LDA run on B3N2P in Fmm2 finished: unit cell volume = 269.4 Å³, number of formula units Z = 4